DFT results

Q: What does r2SCAN give for Mo3P5 in P-6m2?
A: The magnetic moment per formula unit is 0.00 μB.

Task: estimate the r2SCAN result for Co2Ca4BaN4 in P4/ncc.
Answer: magnetic moment per formula unit 0.00 μB

Q: What does PBEsol give for AlWCo6 in P4/mmm (remark: another spin order may be lower)?
A: The total spin moment is 0.83 μB per formula unit.

Task: estimate the r2SCAN result for LiI in P63/mmc.
Answer: total spin moment 0.00 μB/formula unit

Task: estimate the r2SCAN+rVV10 result for Ge3Nb8SiTe16 in P-1.
Answer: net magnetic moment 0.00 μB per formula unit

Q: What does PBEsol give for Co4Zn5Ge3 in P4mm?
A: The total magnetic moment is 0.00 μB per formula unit.

Task: estimate the PBE result for Ca4YAs3 in I4/mcm.
Answer: magnetic moment per formula unit 0.00 μB

Q: What does r2SCAN+U give for cotunnite-type MnF2 in Pnma?
A: The total spin moment is 0.00 μB/formula unit.